Computed values

crystal, space group, case, method, result
half-Heusler YAuSn, -, -, DFT-r2SCAN, ρ_calc 8.95 g/cm³; energy relative to the most stable decomposition products -176 meV/atom; energy of cohesion 4.56 eV per atom
tetragonal MnPt2Sb, No. 139, constrained to the MnRh2Sb lattice, DFT-PBEsol, "near-Fermi-level density of states (DOS, window half-width ≈ 0.2 eV) 0.635 states/eV per atom; mean Fermi speed 3.748 10⁵ m/s; spin polarization near EF 9.30 %; maximum site-projected spin moment 3.592 Bohr magnetons; E_MCA (positive: easy axis, negative: easy plane) -1.017 meV/atom; magnetocrystalline anisotropy constant K (K > 0 for an easy axis) -10.96 MJ/m³"
LaRh3SiB, Cmcm, -, DFT-r2SCAN, La 5d projected DOS at the Fermi level (states/eV per La atom) 0.26; La 4f projected DOS at the Fermi level (states/eV per La atom) 0.050; Rh 4d projected DOS at the Fermi level (states/eV per Rh atom) 0.18; Si 3p projected DOS at the Fermi level (states/eV per Si atom) 0.19; B 2p projected DOS at the Fermi level (states/eV per B atom) 0.16
CsLi2TaSe4, Ama2, -, r²SCAN+rVV10, E(VB) − E(VB−1) 0.40 eV
tetragonal PuTe2 (plutonium ditelluride), No. 129, -, r²SCAN+rVV10, Pu-projected spin moment magnitude from a calculation with spin-orbit coupling 4.90 Bohr magnetons; total ms (with SOC) 4.96 μB per formula unit
V4MnIr, P3m1, -, DFT-r2SCAN, site magnetic moment (max.) 2.06 Bohr magnetons; magnetisation μ0M 0.02 T; magnitude of the spin polarisation P at the Fermi energy 60 %
TiSbTe, Immm, -, DFT-r2SCAN, atomic volume 23.3 Å^3/atom
ZnMoF6, -, "Fe on the Mo site (Fe(Mo)) in a sheet, 1 out of 4", DFT-r2SCAN, lattice parameter along the a axis 6.220 Å; cell parameter along the b axis 7.937 Å; out-of-plane distance between the outermost atoms 2.528 Å; ⟨d⟩ from the doped site to its 6 NNs 1.947 Å; relative variation of the area per atom -1.631 %
monoclinic C6H8ClN3O2, No. 14, -, r²SCAN+rVV10 shifted to the HSE06 gap, refractive index at 589 nm for light polarized along c 1.59; index of refraction along b at a wavelength of 589 nm 1.87; refractive index n at 589 nm for polarisation normal to (100) 2.10
C-type ytterbium pyrosilicate, -, -, r²SCAN shifted to the HSE06 gap, direct absorption edge (α = 1 μm⁻¹) 4.80 eV; calculated E_onset − Eg 0.00 eV; direct absorption edge (α = 10 μm⁻¹) 5.33 eV; optical absorption coefficient for vertical transitions at a wavelength of 589 nm 0.00 per μm; theoretical maximum power conversion efficiency of a 0.5 μm thick solar cell from direct absorption 0.0 %
Mg4SiGeO8, F-43m, -, MACE-MPA-0 (machine-learned potential), E_form -2.69 eV per atom
orthorhombic ordered Ga0.25Al0.75P0.5As0.5, No. 38, -, DFT-PBEsol, "lowest Γ-point phonon frequency excluding acoustic modes (imaginary reported as negative) 72.57 1/cm; mean κ_lat (T = 300 K) 34.83 W/m·K; κl,avg (300 K, no isotope scattering) 35.38 W/m·K"
monoclinic Na4MgGe2Se6, No. 5, calculated at 300 K, DFT-r2SCAN, median heat-carrier MFP 13 nm; median group velocity of heat-carrying phonons 2.0 km s⁻¹; median relaxation time τ of the heat carriers 5.9 ps
rhombohedral BaCa6O(PO4)4, No. 166, -, DFT-r2SCAN, mn* parallel to the (001) plane 0.67 m_0; effective electron mass in the c direction 0.62 m_0
Al4SbAs3, P-43m, "(100) surface, ending in half a plane of Al over 2 As and, on the other side, ending in half a plane of Al over SbAs", r²SCAN+rVV10, average surface energy of the two slab faces 1.16 J/m²; mean direction-averaged surface stress (tensile positive) 0.1 N/m
tetragonal TaNi2Ir, No. 123, -, DFT-r2SCAN, magnitude of CQ(Ni) 11.6 MHz; position of the highest-frequency peak in the nickel NQR spectrum 6.23 MHz